DFT results

cubic InWO3 (No. 221) | DFT (r2SCAN) | unit cell volume (Z = 1) 62.75 Å³
zinc-blende GaN (F-43m) | hybrid DFT (HSE06) | unit cell volume (8 atoms) 90.99 Å³
orthorhombic BaAg2PbS4 (No. 23) | DFT (r2SCAN) | unit cell volume 416.5 Å³ | number of atoms in the cell 16
W2Re (Cmmm) | DFT (PBEsol) | unit cell volume (Z = 4) 183.9 Å³